{"compound": "La2Zn3Al6", "space_group": "P-62m", "system": "(10-10) surface, 13.4 Å film", "method": "r2SCAN", "surface energy γ [J m⁻²]": 1.35}